DFT results

Q: What does PBEsol+DMFT give for CrCo2 (#8) (under 4 GPa)?
A: The maximum dynamically screened moment of a d shell in the paramagnetic state is 0.292 μB, the largest instantaneous d-electron local moment is 2.026 μB and the quasiparticle mass renormalization is 1.504.

Task: estimate the r²SCAN+rVV10 result for ordered PtSe1.5S0.5 (#164) (remark: without LO-TO splitting).
Answer: highest phonon wavenumber at q = 0 (without LO–TO splitting) 323 cm⁻¹